SrGa2Sb2O7(0001) in R32, terminated by half a plane of O over Sb / r²SCAN / specific surface energy 0.75 J/m^2
scheelite-type PbMoO4(123) / r²SCAN / specific surface energy 0.33 J/m^2